* BaMnO4 [Pnma], (210) surface: the study of adsorption in HSE06 (starting from r2SCAN's structures) adsorption energy of H by HSE06 -1.91 eV
* (10-10)-oriented Al3BaCu2 surface [P6/mmm]: the study of adsorption in HSE06 (starting from r2SCAN+rVV10's structures) adsorption energy of H by HSE06 -0.52 eV